hexagonal VTaSi2 (No. 187) by PBEsol => ρ 6.226 g/cm³, nearest-neighbor distance averaged over all atoms 2.421 Å, lattice parameter along the a axis 4.281 Å, c lattice constant 4.841 Å, average distance from the Si site to its 5 nearest neighbors 2.451 Å
monoclinic AgCu4As3S4 (No. 6), at 2 GPa by r2SCAN => N(E) within ~0.4 eV of EF 0.298 states/eV per atom
trigonal SnSi2Ge3 (No. 156), neutral antisite silicon on the germanium sublattice (next to 3 Si and 1 Sn), 24-atom supercell, referenced to the pure elements by r2SCAN => formation energy 0.12 eV
FeInSe2 (C2/m) by r2SCAN+rVV10 => max. atomic moment 3.30 Bohr magnetons, magnetisation μ0M 0.00 T, energy by which FM order is favored over the best competing order -13.8 meV per magnetic atom
tetragonal K2MnCl5 (No. 123), transition: Néel by r2SCAN linear response, Monte Carlo => Néel point calculated by the linear-response method 97 K
(001)-oriented cubic NaBiF6 surface (No. 225), 8.6 Å thick film by HSE06@PBE => conduction band minimum below the vacuum level 6.50 eV
cubic LaRhSe (No. 216) by DD-r2SCANH with spin-orbit coupling => minimum direct energy gap less the fundamental gap with the dielectric-dependent hybrid DD-r²SCANH 0.00 eV
tetragonal MgCuAs (No. 129) by r2SCAN, harmonic => r2SCAN first phonon gap ω_top/ω_bottom (no gap = 1) 1.05, highest lattice vibrational frequency from the r2SCAN meta-GGA 292 cm⁻¹, r2SCAN wavenumber of the lowest Γ-point optical phonon (negative when imaginary) 74 cm⁻¹, copper phonon band centre ωav (r2SCAN) 108 cm⁻¹, 1D u_rms(Cu) at 298 K (r2SCAN) 0.127 Å, 1D u_rms(Cu) at 0 K (r2SCAN) 0.0539 Å
trigonal GaB2P3 (No. 156) by LDA => bulk modulus B0 129 GPa
rhombohedral GdLuO3 (No. 161) by HSE06 => computed minimum direct energy gap 5.81 eV
InGaSe2, sheet, two layers, parallel, Se over Ga by PBE+D3(BJ) => interlayer binding energy of the bilayer 0.295 J m⁻²
Zr2CS (R-3m) by r2SCAN => total magnetic moment per atom 0.00 μB per atom